Task: estimate the r2SCAN result for Ta2ZnO6 [#44] (remark: signs depend on the cell's orientation).
Answer: SHG coefficient d33 -13.5 pm/V, SHG coefficient d32 3.47 pm/V and SHG coefficient d31 2.19 pm/V

Task: estimate the r2SCAN result for tetragonal NbKO3 (remark: signs depend on the cell's orientation).
Answer: SHG coefficient d33 15.6 pm/V and SHG coefficient d31 8.04 pm/V

Q: What does r2SCAN give for Ti3ZnLa2O10 [#119] (remark: signs depend on the cell's orientation)?
A: The SHG coefficient d31 is 0.40 pm/V.